Simulation summary

r2SCAN+rVV10 predicts that CsGdPo2 (R-3m) has a basal-plane hole effective mass of 0.39 m0 and a c-axis hole mass mh,c of 2.4 m0.